* ZrPtZn (P-62m): r²SCAN hull distance 12 meV/atom, cohesive energy Ec 5.18 eV/atom, density of states at the Fermi level 0.54 per eV per atom, Sommerfeld parameter γ from the bare DOS at EF 3.84 mJ/(mol K²), density ρ 11.2 g/cc, heat of formation with spin-orbit effects included -0.899 eV/atom
* CaTa6C3S6 (C2/m): r²SCAN hull distance 0.0 meV/atom, cohesive energy Ec 6.88 eV/atom, density of states at the Fermi level 0.23 per eV per atom, Sommerfeld parameter γ from the bare DOS at EF 8.5 mJ/(mol K²), density ρ 8.20 g/cc, heat of formation with spin-orbit effects included -1.226 eV/atom
* Y16Mg3Rh4Al (R3m, rhombohedral): r²SCAN hull distance 0.0 meV/atom, cohesive energy Ec 4.45 eV/atom, density of states at the Fermi level 0.73 per eV per atom, Sommerfeld parameter γ from the bare DOS at EF 41.3 mJ/(mol K²), density ρ 4.97 g/cc
* Mg4PdGa3 (Pmm2): r²SCAN hull distance 30 meV/atom, cohesive energy Ec 2.74 eV/atom, density of states at the Fermi level 0.30 per eV per atom, Sommerfeld parameter γ from the bare DOS at EF 5.60 mJ/(mol K²), density ρ 4.71 g/cc
* Y3Mg3PtGe2 (P-62m, hexagonal): r²SCAN hull distance 0.0 meV/atom, cohesive energy Ec 4.36 eV/atom, density of states at the Fermi level 0.29 per eV per atom, Sommerfeld parameter γ from the bare DOS at EF 6.21 mJ/(mol K²), density ρ 5.80 g/cc, heat of formation with spin-orbit effects included -0.916 eV/atom
* BaNiRuGe2 (I-4m2): r²SCAN hull distance 9 meV/atom, cohesive energy Ec 4.67 eV/atom, density of states at the Fermi level 0.27 per eV per atom, Sommerfeld parameter γ from the bare DOS at EF 3.25 mJ/(mol K²), density ρ 7.06 g/cc
* Sr2PdAlO6 (I4/m): r²SCAN hull distance 65 meV/atom, cohesive energy Ec 5.06 eV/atom, density of states at the Fermi level 0.48 per eV per atom, Sommerfeld parameter γ from the bare DOS at EF 11.4 mJ/(mol K²), density ρ 5.85 g/cc
* La5Sn2Te2 (Cmce, orthorhombic): r2SCAN+rVV10 hull distance 31 meV/atom, cohesive energy Ec 4.97 eV/atom, density of states at the Fermi level 0.74 per eV per atom, Sommerfeld parameter γ from the bare DOS at EF 15.75 mJ/(mol K²), density ρ 6.70 g/cc, heat of formation with spin-orbit effects included -1.294 eV/atom